{"formula": "NaTl4Np3O12", "sg": "I4/mmm", "xc": "r2SCAN+U", "E above hull [meV/atom]": 23, "crystal density [g/cc]": 8.93}
{"formula": "BeLi4Br6", "sg": "Cc", "xc": "r2SCAN+rVV10", "E above hull [meV/atom]": 16, "crystal binding energy relative to isolated atoms [eV per atom]": 3.31, "crystal density [g/cc]": 3.24}
{"formula": "PuAgNaBr5", "sg": "C2/c", "xc": "r2SCAN+U", "E above hull [meV/atom]": 42, "crystal density [g/cc]": 4.72}
{"formula": "RbSn2As3O12", "sg": "R-3c", "xc": "DFT (r2SCAN)", "E above hull [meV/atom]": 11, "crystal binding energy relative to isolated atoms [eV per atom]": 4.38, "crystal density [g/cc]": 4.43, "SOC-corrected formation energy [eV per atom]": -1.602}